Within DFT (r2SCAN), ZnInPS (space group R3m) (at 600 K) is found to have a lattice thermal conductivity within one 100 nm grain (a) of 3.2 W/(m K), a lattice thermal conductivity within one 100 nm grain (b) of 3.2 W/(m K) and a lattice thermal conductivity within one 100 nm grain (c) of 2.9 W/(m K).

MgInRhO4 (space group P4122) (at 600 K) was studied in DFT (r2SCAN), where its lattice thermal conductivity within one 100 nm grain (a) equals 5.5 W/(m K), its lattice thermal conductivity within one 100 nm grain (b) equals 5.5 W/(m K) and its lattice thermal conductivity within one 100 nm grain (c) equals 6.4 W/(m K).

NbP2O7 (space group P21) (at 600 K) was studied in DFT (r2SCAN), where its lattice thermal conductivity within one 100 nm grain (a) equals 1.5 W/(m K), its lattice thermal conductivity within one 100 nm grain (b) equals 1.2 W/(m K) and its lattice thermal conductivity within one 100 nm grain (c) equals 1.3 W/(m K).

YGaO3 (space group C2/c) (at 300 K) was studied in DFT (r2SCAN), where its lattice thermal conductivity within one 100 nm grain (a) equals 3.6 W/(m K), its lattice thermal conductivity within one 100 nm grain (b) equals 3.0 W/(m K) and its lattice thermal conductivity within one 100 nm grain (c) equals 4.9 W/(m K).

AgPtTeO6 (space group C2/c) (at 300 K) was studied in DFT (r2SCAN), where its lattice thermal conductivity within one 100 nm grain (a) equals 8.4 W/(m K), its lattice thermal conductivity within one 100 nm grain (b) equals 7.4 W/(m K) and its lattice thermal conductivity within one 100 nm grain (c) equals 2.4 W/(m K).

NiIn2Se4 (space group P1) (at 600 K) was studied in r²SCAN+rVV10, where its lattice thermal conductivity within one 100 nm grain (a) equals 0.77 W/(m K), its lattice thermal conductivity within one 100 nm grain (b) equals 0.81 W/(m K) and its lattice thermal conductivity within one 100 nm grain (c) equals 0.87 W/(m K).

MnWO4 (space group P2/c) (at 300 K) was studied in r²SCAN+U, where its lattice thermal conductivity within one 100 nm grain (a) equals 3.8 W/(m K), its lattice thermal conductivity within one 100 nm grain (b) equals 2.6 W/(m K) and its lattice thermal conductivity within one 100 nm grain (c) equals 5.8 W/(m K).

Within r²SCAN+rVV10, TlSmSe2 (space group R-3m) (at 300 K) is found to have a lattice thermal conductivity within one 100 nm grain (a) of 1.4 W/(m K), a lattice thermal conductivity within one 100 nm grain (b) of 1.4 W/(m K) and a lattice thermal conductivity within one 100 nm grain (c) of 0.80 W/(m K).

Within DFT (r2SCAN), PtP2O7 (space group P21/c) (at 300 K) is found to have a lattice thermal conductivity within one 100 nm grain (a) of 3.6 W/(m K), a lattice thermal conductivity within one 100 nm grain (b) of 3.8 W/(m K) and a lattice thermal conductivity within one 100 nm grain (c) of 4.9 W/(m K).

SrRhRuO6 (space group P312) (at 600 K) was studied in DFT (r2SCAN), where its lattice thermal conductivity within one 100 nm grain (a) equals 3.1 W/(m K), its lattice thermal conductivity within one 100 nm grain (b) equals 3.1 W/(m K) and its lattice thermal conductivity within one 100 nm grain (c) equals 1.3 W/(m K).

Within DFT (r2SCAN), CuSO4 (space group C2/c) (at 300 K) is found to have a lattice thermal conductivity within one 100 nm grain (a) of 5.4 W/(m K), a lattice thermal conductivity within one 100 nm grain (b) of 1.8 W/(m K) and a lattice thermal conductivity within one 100 nm grain (c) of 3.8 W/(m K).

Within r²SCAN+rVV10, Ag3CuIn4Te8 (space group P-4) (at 300 K) is found to have a lattice thermal conductivity within one 100 nm grain (a) of 1.0 W/(m K), a lattice thermal conductivity within one 100 nm grain (b) of 1.0 W/(m K) and a lattice thermal conductivity within one 100 nm grain (c) of 0.86 W/(m K).

Within r²SCAN+rVV10, MgCdSe2 (space group P-4m2) (at 300 K) is found to have a lattice thermal conductivity within one 100 nm grain (a) of 4.2 W/(m K), a lattice thermal conductivity within one 100 nm grain (b) of 4.2 W/(m K) and a lattice thermal conductivity within one 100 nm grain (c) of 2.9 W/(m K).

Within DFT (r2SCAN), Zn2SiO5 (space group Imm2) (at 300 K) is found to have a lattice thermal conductivity within one 100 nm grain (a) of 3.7 W/(m K), a lattice thermal conductivity within one 100 nm grain (b) of 3.4 W/(m K) and a lattice thermal conductivity within one 100 nm grain (c) of 3.8 W/(m K).

Within DFT (r2SCAN), Sr3CaPtO6 (space group R-3c) (at 300 K) is found to have a lattice thermal conductivity within one 100 nm grain (a) of 3.6 W/(m K), a lattice thermal conductivity within one 100 nm grain (b) of 3.6 W/(m K) and a lattice thermal conductivity within one 100 nm grain (c) of 5.1 W/(m K).

RbVP2S7 (space group C2) (at 600 K) was studied in r²SCAN+rVV10, where its lattice thermal conductivity within one 100 nm grain (a) equals 0.83 W/(m K), its lattice thermal conductivity within one 100 nm grain (b) equals 0.48 W/(m K) and its lattice thermal conductivity within one 100 nm grain (c) equals 0.28 W/(m K).